Simulation summary

Within r²SCAN, ordered Mg₀.₂₅Cd₀.₂₅Zn₀.₅Se (space group I4̄2m, tetragonal) is found to have a mean high-frequency relative permittivity of 5.783 and a zero-frequency electronic refractive index (directional average) of 2.405.
InCuZnMgS₄ (space group I4̄, tetragonal) was studied in r2SCAN+D4, where its mean high-frequency relative permittivity equals 5.954 and its zero-frequency electronic refractive index (directional average) equals 2.440.